Simulation summary

[r2SCAN + SOC] stannite-type Cu₂CdSnSe₄, holes (remark: The undoped crystal's own electrons and holes change the coefficient by 10 μV/K or more up to 10¹⁹ per cm³ at 300 K, up to 10²⁰ at 600 K and up to 10²⁰ at 900 K, and the second set's often at heavier doping and lower temperature too. Those values, of which some even have their sign reversed, hang on the gap, and on giving electrons and holes the same relaxation time. r2SCAN can close a real gap): (S²σ/τ)_max at T = 300 K = 13 ×10¹⁰ W/(m K² s), (S²σ/τ)_max at T = 600 K = 38 ×10¹⁰ W/(m K² s), (S²σ/τ)_max at T = 900 K = 63 ×10¹⁰ W/(m K² s)
[PBEsol] (110)-oriented tetragonal HfTiAuCu surface (P4mm), 4.6 Å slab: surface formation energy = 1.81 J m⁻²
[r2SCAN + SOC] alpha-AuSe (remark: The undoped crystal's own electrons and holes change the coefficient by 10 μV/K or more up to 10²¹ per cm³ at 300 K, up to 10²¹ at 600 K and up to 10²¹ at 900 K, and the second set's often at heavier doping and lower temperature too. Those values, of which some even have their sign reversed, hang on the overlap, and on giving electrons and holes the same relaxation time. r2SCAN can close a real gap. HSE06 gives these bands no gap): intrinsic conductivity per unit relaxation time (σ/τ) along the best-conducting principal axis at T = 300 K = 96 ×10¹⁸ per Ω m s, intrinsic conductivity per unit relaxation time (σ/τ) along the best-conducting principal axis at T = 600 K = 97 ×10¹⁸ per Ω m s, intrinsic conductivity per unit relaxation time (σ/τ) along the best-conducting principal axis at T = 900 K = 99 ×10¹⁸ per Ω m s, second-largest eigenvalue of the σ/τ tensor at zero doping and 300 K = 90 ×10¹⁸ per Ω m s, second-largest eigenvalue of the σ/τ tensor at zero doping and 600 K = 93 ×10¹⁸ per Ω m s, second-largest eigenvalue of the σ/τ tensor at zero doping and 900 K = 97 ×10¹⁸ per Ω m s
[r²SCAN] trigonal YSc₂MgPt₂ (P-3m1): spectral reflectance R(λ) at 450 nm = 36 %, spectral reflectance R(λ) at 550 nm = 48 %, spectral reflectance R(λ) at 633 nm = 54 %, spectral reflectance R(λ) at 650 nm = 56 %
[r2SCAN+rVV10] cubic zinc selenide (110) covered by PbFCl-type lanthanum fluorosulfide (001), coincidence cell 2: work per unit area to separate the interface into two free surfaces = 0.292 J m⁻², d_min (film–substrate) = 2.46 Å, dipole potential step across the interface = -0.401 eV
[r2SCAN+U] 2H-BaMnO₃ (P6₃/mmc): % change in a per 1% change in cell volume = 0.37, percent expansion of the c axis for 1% volume expansion = 0.26
[r²SCAN] Y3NiIn3Ga2 (P-62m): density of states at the Fermi level = 0.28 per eV per atom
[r2SCAN+rVV10 with HSE06 band edges] monoclinic hafnium triselenide (001)/silicon carbide (110) [F-43m] heterojunction: hole barrier from HfSe₃ into SiC = 0.277 eV, electron barrier from SiC into HfSe₃ = -1.12 eV